DFT results

tetragonal Zr3Sc2Zn (P4/mmm, #123) was studied in DFT (r2SCAN), where its unit cell volume (Z = 1) equals 131.9 Å³.

Within DFT (PBE), tetragonal Sr2ZrTiO6 (I4/m, #87) is found to have a unit cell volume (20 atoms) of 263.3 Å³.

tetragonal YMn4Ga4Al4 (I4/mmm, #139) was studied in DFT (r2SCAN), where its unit cell volume equals 407.4 Å³ and its number of atoms in the cell equals 26.

rhombohedral SrIn2SnO6 (R3, #146) was studied in DFT (PBEsol), where its unit cell volume (hexagonal axes, Z = 3) equals 406.8 Å³.

trigonal Ru3Cu2Ag (P3m1, #156) was studied in r²SCAN+rVV10, where its unit cell volume (Z = 1) equals 81.25 Å³.

monoclinic Ta5W3N6 (C2/m, #12) was studied in HSE12+SOC, where its unit cell volume (28 atoms) equals 314.9 Å³.

Within WC, cubic ScPdCdZn (F-43m, #216) is found to have a unit cell volume of 270.0 Å³, a number of atoms in the cell of 16 and a volume per atom of 16.87 Å³.

Within PET-OMat-S (machine-learned potential), trigonal SnGe3 (P3m1, #156) is found to have a unit cell volume of 108.3 Å³ and a number of formula units Z of 1.

Within DFT (PBEsol), B2 VRu (Pm-3m, #221) is found to have a unit cell volume (Z = 1) of 26.17 Å³.

Within DFT (r2SCAN), triclinic Hg8Sb3O4F15 (P-1, #2) is found to have a unit cell volume of 547.2 Å³ and a number of formula units Z of 1.

CaHfPb2O6 (F-43m) was studied in DFT (r2SCAN), where its unit cell volume (Z = 4) equals 572.8 Å³.

HfNb3N4 (R-3m) was studied in DFT (PBEsol), where its unit cell volume (hexagonal axes) equals 256.9 Å³ and its number of atoms in the cell equals 24.

monoclinic Nb5Rh (P2/m, #10) was studied in DFT (r2SCAN), where its unit cell volume (Z = 1) equals 103.1 Å³ and its volume per atom equals 17.18 Å³.

Within PW91, orthorhombic Ag2AuSn (Pmm2, #25) is found to have a unit cell volume of 157.0 Å³ and a number of formula units Z of 2.

rhombohedral Na2LiWO3F3 (R3, #146) was studied in DFT (r2SCAN), where its unit cell volume (hexagonal axes, Z = 3) equals 367.4 Å³.

Within PBE+D3(BJ), Mo2S3Se (Cm) is found to have a unit cell volume of 213.2 Å³ and a number of formula units Z of 2.

rhombohedral Sc2SbTe (R-3m, #166) was studied in r²SCAN+rVV10, where its unit cell volume (hexagonal axes) equals 302.6 Å³, its number of atoms in the cell equals 12 and its volume per atom equals 25.22 Å³.

orthorhombic CoS3 (Pnnm, #58) was studied in r²SCAN+rVV10, where its unit cell volume equals 245.3 Å³ and its number of formula units Z equals 4.

hexagonal ScPtAl (P-62m, #189) was studied in DFT (PBEsol), where its unit cell volume (Z = 3) equals 154.4 Å³ and its volume per atom equals 17.16 Å³.

Within r²SCAN-L, trigonal HfZr4MoN6 (P3m1, #156) is found to have a unit cell volume of 140.0 Å³ and a number of formula units Z of 1.

Within DFT (PBEsol), triclinic SiGeO4 (P1, #1) is found to have a unit cell volume (18 atoms) of 237.6 Å³.

Within r²SCAN+rVV10, hexagonal SrPdBi (P6_3/mmc, #194) is found to have a unit cell volume of 169.8 Å³ and a number of atoms in the cell of 6.

Within PET-MAD-S 1.6 (machine-learned potential), cubic AuBe (P2_13, #198) is found to have a unit cell volume of 103.8 Å³ and a number of atoms in the cell of 8.

Within r²SCAN+rVV10, orthorhombic LaPoI (Pmmn, #59) is found to have a unit cell volume (6 atoms) of 266.3 Å³ and a volume per atom of 44.38 Å³.

Within DFT-LDA, rock-salt SnTe (Fm-3m) is found to have a unit cell volume (Z = 4) of 245.6 Å³.

hexagonal In3CuAl3Ge2 (P-62m, #189) was studied in DFT (PBEsol), where its unit cell volume (Z = 1) equals 171.3 Å³.

monoclinic CuF2 was studied in DFT (PBE) (remark: not the ground state), where its unit cell volume equals 72.18 Å³ and its number of atoms in the cell equals 6.

Within MACE-MPA-0 (machine-learned potential), Rh5Cu (C2/m) is found to have a unit cell volume (12 atoms) of 165.7 Å³.

Within DFT (r2SCAN), antiperovskite Sm3TlC is found to have a unit cell volume (Z = 1) of 128.0 Å³.

tetragonal Tl2CdGeTe4 (I-42m, #121) was studied in PET-MAD-S 1.6 (machine-learned potential), where its unit cell volume (Z = 2) equals 525.2 Å³.

Within DFT (r2SCAN), rhombohedral ScGaN2 (R-3m, #166) is found to have a unit cell volume (hexagonal axes) of 125.3 Å³ and a number of formula units Z of 3.

Within GFN1-xTB (tight binding), monoclinic Al4P3Sb (Cm, #8) is found to have a unit cell volume of 352.7 Å³ and a number of formula units Z of 2.